Calculated properties

GaPd2Cu in Fm-3m by LDA → cell volume V (Z = 4) 209.5 Å³
Pd₂PtCd₂S₈ in C2/m, monoclinic by SevenNet-l3i5 (machine-learned potential) → cell volume 537.6 Å³, number of atoms in the cell 26